compound; symmetry; method; result
CdMg2Se2Te4Zn3; C2, monoclinic; r²SCAN; unit cell volume (Z = 2) 696.1 Å³
Mg3NiIn3Ge2; P-62m; PBEsol; cell volume (9 atoms) 176.1 Å³
Li3S2; P-3m1, trigonal; r²SCAN; volume of the unit cell (Z = 2) 168.2 Å³
F6Na2Ti; P-31m, trigonal; PET-MAD-S 1.6+D3(BJ) (machine-learned potential); "volume of the conventional unit cell 112.3 Å³; number of atoms in the cell 9; volume per atom 12.48 Å³"